FeHfF6 (space group Immm) | r2SCAN+U | conventional cell volume (16 atoms) 268.8 Å³
WTiMnO₆ (space group P4₂nm) | r2SCAN+U | conventional cell volume 200.3 Å³ | number of atoms in the cell 18
CuInSiSe4 (space group I-4) | PBEsol | conventional cell volume 341.3 Å³ | number of formula units Z 2 | volume per atom 24.38 Å³
Cr₃TiCu₂S₈ (space group R3̄m) | SevenNet-0 (machine-learned potential) | conventional cell volume (hexagonal axes, 42 atoms) 730.5 Å³
Ta₂SbO₇ (space group R3̄) | r2SCAN+rVV10 | conventional cell volume (hexagonal axes) 389.1 Å³ | number of formula units Z 3
AlMnCa₂O₅ (space group Ima2) | PBE | conventional cell volume 438.8 Å³ | number of atoms in the cell 36
ZnY₂Sb₄ (space group P4̄m2) | PBEsol | conventional cell volume 176.9 Å³ | number of formula units Z 1 | volume per atom 25.28 Å³
SrPb2N2 (space group P-3m1) | PBEsol | conventional cell volume (Z = 1) 100.6 Å³
Be₁₆Ta₃C₁₀ (space group P4/mmm) | r2SCAN | conventional cell volume 221.9 Å³ | number of atoms in the cell 29 | volume per atom 7.650 Å³
SnAlNb₆ (space group Pm3̄) | PET-OMat-S (machine-learned potential) | conventional cell volume (Z = 1) 146.5 Å³
Bi₂CdMg₂ (space group P3m1) | r2SCAN | conventional cell volume 141.1 Å³ | number of atoms in the cell 5
skutterudite RhAs₃ | HSE06+D3 | conventional cell volume 582.7 Å³ | number of atoms in the cell 32